Computed values

With HSE06, we obtain for TlScVCl$_6$ [P-31c, #163] a largest sphere-integrated V moment magnitude of 2.49 μB. With HSE06, we obtain for Rb$_3$K$_3$CoF$_8$ [R-3m, #166] a largest sphere-integrated Co moment magnitude of 2.68 μB. With HSE06, we obtain for KAcRhO$_3$ [C2/m, #12] a largest sphere-integrated Rh moment magnitude of 0.60 μB and a largest sphere-integrated O moment magnitude of 0.25 μB. With HSE06, we obtain for Ba3MgU2O9 [P-3m1] a largest sphere-integrated U moment magnitude of 0.86 μB.